DFT results

Formula; Symmetry; Case; Functional; Result
hexagonal FeNi₂(10-10); #189; 5.9-Å-thick slab; DFT (PBEsol); "mean NN distance 2.358 Å; geometric slab thickness excluding atomic radii 4.012 Å; shortest nearest-neighbor distance 2.333 Å"
Ag2Sn2Bi; P4/mbm; -; DFT (r2SCAN); "elastic constant C11 68.0 GPa; elastic constant C12 66.5 GPa; elastic constant C13 59.8 GPa; elastic constant C33 63.3 GPa; elastic constant C44 12.8 GPa; elastic constant C66 8.1 GPa"
NiSi3; P21/m; -; DFT (r2SCAN); mean ε2 over 800–2500 nm (interband only, no Drude term) 38
cubic AgIn₅S₈; #216; -; DFT (r2SCAN); "vib. free energy (50 K) 34 meV/atom; vib. free energy (100 K) 30 meV/atom; vib. free energy (200 K) 10 meV/atom; vib. free energy (298 K) -19 meV/atom; vib. free energy (600 K) -152 meV/atom; vib. free energy (1000 K) -387 meV/atom"
Nb3Mo2Fe; Cmmm; -; DFT (r2SCAN); average spin moment ms per Fe site including the moments it induces 1.36 Bohr magnetons
trigonal MgHgSe₂; #156; -; r2SCAN+rVV10 shifted to the HSE06 gap; "calculated absorption onset relative to the band gap 0.03 eV; threshold energy for direct absorption of 10 per micrometer 2.41 eV; linear absorption coefficient (direct transitions, 589 nm) 7.8 per μm; theoretical maximum power conversion efficiency of a 0.5 μm thick solar cell from direct absorption 31.9 %"
trigonal AlGaN₂; #156; -; DFT (LDA); "calculated width of the largest electronic gap close to EF 2.881 eV; calculated E_LUMO − E_HOMO 2.881 eV"
tetragonal VBe₁₂; #139; -; DFT (r2SCAN); "rms displacement of V along c at 298 K 0.052 Å; 298 K rms displacement ⟨u_⊥c²⟩^(1/2) of vanadium atoms 0.056 Å; rms displacement of Be along c at 298 K 0.076 Å; 298 K rms displacement ⟨u_⊥c²⟩^(1/2) of beryllium atoms 0.072 Å"
monoclinic YAlSiO₅; #14; -; DFT (r2SCAN); "density 3.47 g/cm³; energy of cohesion 6.75 eV per atom"
monoclinic CaGeO₃(001); #15; 5.4-Å-thick slab; DFT (r2SCAN); specific surface energy 0.91 J m-2
shannonite (Pb₂O(CO₃)); -; -; r2SCAN shifted to the HSE06 gap with spin–orbit coupling; "static refractive index n(0) 2.06; electronic dielectric constant 4.25; n at 589 nm 2.13; zero-frequency electronic birefringence Δn(0) 0.135; birefringence (λ = 589 nm) 0.155; νd 21"
CaCrF6; R-3; -; r2SCAN+U; "G 16.1 GPa; Young's modulus 33.5 GPa; Poisson's ratio ν 0.04; density 2.99 g/cm³; bulk modulus −V(∂P/∂V) 9.3 GPa; universal elastic anisotropy index 7.7"